crystal, symmetry, theory, result
NiNbSbO₆, "P-42₁m, No. 113", r2SCAN+U, unit cell volume (18 atoms) 203.6 Å³
LiYPo₂, "R-3m, No. 166", DFT-HSE06, "unit cell volume (hexagonal axes, 12 atoms) 367.9 Å³; volume per atom 30.65 Å³"
Cs₂CO₃, "P6₃/mcm, No. 193", DFT-PBEsol, unit cell volume (Z = 2) 238.9 Å³; volume per atom 19.91 Å³
Sr24Nb15O60(AsO4), R3m, DFT-r2SCAN, "unit cell volume (hexagonal axes, 312 atoms) 4855 Å³; volume per atom 15.56 Å³"
LaMn₄Sb₁₂, "Im-3, No. 204", DFT-r2SCAN, unit cell volume 876.5 Å³; number of atoms in the cell 34; volume per atom 25.78 Å³
LaOS, "Cmce, No. 64", DFT-r2SCAN, unit cell volume (Z = 8) 469.4 Å³
Na₅CuO₄, "C2/m, No. 12", r2SCAN-L, unit cell volume 275.9 Å³; number of atoms in the cell 20; volume per atom 13.80 Å³
Pb2GeSiS8, C2/m, r2SCAN+rVV10, unit cell volume 521.1 Å³; number of formula units Z 2; volume per atom 21.71 Å³
InAl3SbAs3, Pmm2, SCAN, unit cell volume 204.5 Å³; number of atoms in the cell 8
AuAg, "I4₁/amd, No. 141", PBEsol+D3(BJ), unit cell volume 129.2 Å³; number of formula units Z 4; volume per atom 16.15 Å³
LiAg₃Cl₄, "P-43m, No. 215", DFT-r2SCAN, unit cell volume 199.7 Å³; number of atoms in the cell 8; volume per atom 24.97 Å³
NaF₂H, "P6₃/mmc, No. 194", TM, unit cell volume (8 atoms) 91.36 Å³
Cu₂HgSnTe₃Se, "Cm, No. 8", r2SCAN+rVV10, unit cell volume (Z = 2) 453.9 Å³; volume per atom 28.37 Å³
MgZn₂HgTe₄, "I-42m, No. 121", DFT-PBEsol, unit cell volume (16 atoms) 491.3 Å³
Sn₂SeTe, "R-3m, No. 166", BLYP, unit cell volume (hexagonal axes) 401.1 Å³; number of formula units Z 3
Sr₂Al₂O₅, "Ima2, No. 46", DFT-r2SCAN, unit cell volume 447.1 Å³; number of formula units Z 4
cubic SrF2, Fm-3m, r2SCAN0, unit cell volume (12 atoms) 191.8 Å³
InSiTe3, P-31m, rev-vdW-DF2, unit cell volume (Z = 2) 311.9 Å³; volume per atom 31.19 Å³
Fe₂Co₂NiAl₅, "R-3m, No. 166", DFT-r2SCAN, unit cell volume (hexagonal axes) 340.2 Å³; number of atoms in the cell 30
Sr₃ZnN₂O, "P4/mmm, No. 123", DFT-PBEsol, unit cell volume (7 atoms) 125.6 Å³
Rb₂V₂OF₁₀, "P2/c, No. 13", PBE+U, unit cell volume 553.5 Å³; number of formula units Z 2
LaTaRu, "P4/nmm, No. 129", DFT-r2SCAN, unit cell volume 138.7 Å³; number of formula units Z 2
NaC₈, "Fddd, No. 70", DFT-PBE, unit cell volume (72 atoms) 798.7 Å³
Fe₃Sn, "P6₃/mmc, No. 194", MACE-MPA-0 (machine-learned potential), unit cell volume 113.4 Å³; number of formula units Z 2